Simulation summary

La<sub>15</sub>In<sub>4</sub>Sn (P4/mmm, no. 123)
functional: r2SCAN
μ_Sn: -0.04 μB

YCoIr (Imma, no. 74)
functional: r2SCAN
μ_Y: -0.12 μB
μ_Co: 1.83 μB
μ_Ir: 0.27 μB

Na<sub>2</sub>LiGdBr<sub>6</sub> (R3, no. 146)
functional: r²SCAN+rVV10
μ_Gd: 6.97 μB

NiCr<sub>3</sub>(SO<sub>4</sub>)<sub>6</sub> (R3, no. 146)
functional: r²SCAN+U
μ_Ni: -1.75 μB